Calculations on Zr3C2 (Fddd) with PBEsol, quasi-harmonic to first order, at constant pressure, with the electrons' part, if any yield a heat capacity at constant pressure at 300 K by PBEsol of 100.5 J/(mol K). With PBEsol, quasi-harmonic to first order, at constant pressure, with the electrons' part, if any, we obtain for BaSn(PO4)2 (R-3) a heat capacity at constant pressure at 300 K by PBEsol of 208 J/(mol K). With PBEsol, quasi-harmonic to first order, at constant pressure, with the electrons' part, if any, we obtain for ordered Sr0.5Ca0.5Tl7 (P4/mmm) a heat capacity at constant pressure at 300 K by PBEsol of 216.0 J/(mol K). With PBEsol, quasi-harmonic to first order, at constant pressure, with the electrons' part, if any, we obtain for Na3W4O12 (Im-3) a heat capacity at constant pressure at 300 K by PBEsol of 376 J/(mol K). With PBEsol, quasi-harmonic to first order, at constant pressure, with the electrons' part, if any, we obtain for PbCaSr (Pnma) a heat capacity at constant pressure at 300 K by PBEsol of 74.7 J/(mol K). With PBEsol, quasi-harmonic to first order, at constant pressure, with the electrons' part, if any, we obtain for Ir2ScP2 (P-3m1) a heat capacity at constant pressure at 300 K by PBEsol of 114.0 J/(mol K). With PBEsol, quasi-harmonic to first order, at constant pressure, with the electrons' part, if any, we obtain for Bi2AgNaS4 (C2/m) a heat capacity at constant pressure at 300 K by PBEsol of 200.8 J/(mol K). Calculations on Zr2LiS4 (Fd-3m) with PBEsol, quasi-harmonic to first order, at constant pressure, with the electrons' part, if any yield a heat capacity at constant pressure at 300 K by PBEsol of 159.6 J/(mol K). Calculations on AlCuNa2P2 (Ibam) with PBEsol, quasi-harmonic to first order, at constant pressure, with the electrons' part, if any yield a heat capacity at constant pressure at 300 K by PBEsol of 140.4 J/(mol K). Calculations on Tl2MgSr (Fm-3m) with PBEsol, quasi-harmonic to first order, at constant pressure, with the electrons' part, if any yield a heat capacity at constant pressure at 300 K by PBEsol of 102.8 J/(mol K). With PBEsol, quasi-harmonic to first order, at constant pressure, with the electrons' part, if any, we obtain for M-type LuTaO4 (C2/c) a heat capacity at constant pressure at 300 K by PBEsol of 115.8 J/(mol K). With PBEsol, quasi-harmonic to first order, at constant pressure, with the electrons' part, if any, we obtain for Pb2InDy (P4/mmm) a heat capacity at constant pressure at 300 K by PBEsol of 103.2 J/(mol K). Calculations on Zr3Sn (Cmcm) with PBEsol, quasi-harmonic to first order, at constant pressure, with the electrons' part, if any yield a heat capacity at constant pressure at 300 K by PBEsol of 99.6 J/(mol K). With PBEsol, quasi-harmonic to first order, at constant pressure, with the electrons' part, if any, we obtain for Tl4Hg3 (I-43d) a heat capacity at constant pressure at 300 K by PBEsol of 188.3 J/(mol K). With PBEsol, quasi-harmonic to first order, at constant pressure, with the electrons' part, if any, we obtain for Mo2VC2 (Cmc21) a heat capacity at constant pressure at 300 K by PBEsol of 94.0 J/(mol K). With PBEsol, quasi-harmonic to first order, at constant pressure, with the electrons' part, if any, we obtain for IrHoGe2 (Immm) a heat capacity at constant pressure at 300 K by PBEsol of 97.2 J/(mol K).